{"compound": "Ba2CaTa3O9", "space_group": "P-3m1, No. 164", "method": "DFT-PBEsol", "unit-cell volume [Å³]": 199.5, "number of atoms in the cell": 15}